TaPt2Ni (space group I-4m2) by PBEsol+DMFT -> Sommerfeld coefficient 3.476 mJ/(mol K²)
tetragonal Zn₃CoN (space group P4/mmm), -1% uniaxial strain parallel to [001] by PBEsol+DMFT -> Sommerfeld coefficient 9.100 mJ/(mol K²)
tetragonal MgRhCo₂C (space group P4/mmm), (001)-plane biaxial strain: +2.25% by PBEsol+DMFT -> Sommerfeld coefficient 24.355 mJ/(mol K²)
ZrTiSi2 (space group Pmc21) by PBEsol+DMFT -> Sommerfeld coefficient 2.984 mJ/(mol K²)
FeSi-type CoGe by PBEsol+DMFT -> Sommerfeld coefficient 1.630 mJ/(mol K²)
tetragonal Ti₂MnFe (space group P4/mmm) by PBEsol+DMFT -> Sommerfeld coefficient 13.820 mJ/(mol K²)
hexagonal YRu₃AlP (space group P6̄m2) by PBEsol+DMFT -> Sommerfeld coefficient 16.998 mJ/(mol K²)
Sc3CoIn3Ge2 (space group P-62m) by PBEsol+DMFT -> Sommerfeld coefficient 7.875 mJ/(mol K²)
gamma-TiAl by PBEsol+DMFT -> Sommerfeld coefficient 5.780 mJ/(mol K²)
monoclinic Ti₄CN₃ (space group P2/m) by PBEsol+DMFT -> Sommerfeld coefficient 7.440 mJ/(mol K²)
hexagonal Cu₂VGaO₄ (space group P6̄m2), at the lattice parameters of Cu₂AlGaO₄ by PBEsol+DMFT -> Sommerfeld coefficient 38.016 mJ/(mol K²)
tetragonal SrIrNiBiSb (space group P4/nmm) by PBEsol+DMFT -> Sommerfeld coefficient 10.110 mJ/(mol K²)